DFT results

- As2CaCoFe (space group I-4m2, tetragonal): r2SCAN with spin–orbit coupling Co orbital magnetic moment (spin quantization axis along [1 −1 0]) 0.086 μ_B, μ_orb of Co (spins ∥ c) 0.067 μ_B
- ordered PbZr0.2Ti0.8O3 (space group Cmm2, orthorhombic): r2SCAN energy above the ground-state hull 10 meV/atom, atomization energy per atom 5.82 eV per atom, ρ_calc 7.73 g/cc, ΔE_f with SOC -2.509 eV per atom
- 6H-SiC(000-1)–Hf2Si interface: r2SCAN with HSE06 band edges (remark: this method failed its lab check) electron barrier height 0.81 eV, hole barrier height 2.10 eV
- Ga11Y3 (space group Immm, orthorhombic): r2SCAN incompressibility 76 GPa
- Mo2Ru5 (space group R-3m), (11-20) surface, 6.7 Å film: PBEsol density of states within about 0.2 eV of the Fermi energy 1.224 states/eV per atom
- KPbMoF6 (space group P-31c): r2SCAN+U effective density of states for holes at room temperature 2.2e+21 per cm³, splitting between the top valence band and the next same-spin band 0.00 eV, absolute VBM↑–VBM↓ separation 1.99 eV
- scheelite-type CaMoO4 (space group I41/a), Hf substituting for Ca, 1 in 4: r2SCAN (remark: doubtful: the result may have an error that comes from the set-up or the analysis) largest single-site spin moment (m_max) 0.473 μ_B
- F12NaTl2V3 (space group R-3m, rhombohedral): r2SCAN+U shifted to the HSE06 gap n_⊥c (λ = 589 nm) 1.60, refractive index at 589 nm for light polarized along c 1.64
- AlBa4Ir2O10 (space group Cmc21, orthorhombic): r2SCAN net magnetic moment μ 0.00 μ_B/atom
- tetragonal AgGaS2(101) grown on 2H-AgAlO2(10-10): r2SCAN+rVV10 work per unit area to separate the interface into two free surfaces 0.776 J m⁻², shortest interatomic distance across the interface 1.91 Å, interface dipole (ID) 1.00 eV
- cubic BaO3Sn, Sn 3d5/2: HSE06 BE relative to the VBM 481.00 eV
- AlN7O2Si5Sr (space group P1, triclinic): r2SCAN dimensionless Fröhlich coupling strength for electrons 2.50, polaron binding energy for electrons 128 meV, electron polaron effective mass 0.77 mₑ, Fröhlich coupling constant α for holes 5.31, E_b (hole polaron) 285 meV, average LO phonon energy 49 meV
- Bi2BrO4Tb (space group P4/mmm, tetragonal), Tb on the Bi site (Tb(Bi)), in the growth that favours it most: r2SCAN with HSE06 band edges (remark: further charges may be stable) energy of defect formation with the Fermi level at the gap centre 0.15 eV
- I6K2Np (space group R-3, rhombohedral): r2SCAN+rVV10 magnitude of the Np spin magnetic moment with spin-orbit coupling 3.00 μ_B
- Bi2CaSe4 (space group R-3m, rhombohedral): r2SCAN with spin–orbit coupling (remark: The undoped crystal's own electrons and holes change the coefficient by 10 μV/K or more up to 10¹⁸ per cm³ at 600 K and up to 10¹⁹ at 900 K, and the second set's often at heavier doping and lower temperature too. Those values, of which some even have their sign reversed, hang on the gap, and on giving electrons and holes the same relaxation time. r2SCAN usually makes a gap too narrow. HSE06 gives these bands a gap of 0.58 eV) 300 K conductivity-to-relaxation-time ratio (undoped) 0.00034 ×10¹⁸ per Ω m s, 600 K conductivity-to-relaxation-time ratio (undoped) 0.047 ×10¹⁸ per Ω m s, 900 K conductivity-to-relaxation-time ratio (undoped) 0.30 ×10¹⁸ per Ω m s
- AsIn3S3 (space group Cm, monoclinic): HSE06 with spin–orbit coupling undoped thermopower at 900 K with ∇T along the direction of best electrical conduction -129 μV K⁻¹, intrinsic thermopower along the second most conductive direction at 900 K -712 μV K⁻¹, Seebeck coeff. (intrinsic, 3rd most conductive direction, 900 K) -675 μV K⁻¹